DFT results

FeNbF6 [Fm-3m, No. 225] / PET-OMat-S (machine-learned potential) / lowest optical phonon at the zone centre (negative if imaginary) 29.10 cm⁻¹